Simulation summary

CaV2O6 (C2/m); HSE06+D3 (remark: of the electrons alone, at long wavelengths); n 1.89; birefringence magnitude 0.160
B1 rubidium bromide; revPBE (remark: of the electrons alone, at long wavelengths); n 1.52; birefringence magnitude 0.000; vs experiment: refractive index 1.532 (at 2000 nm)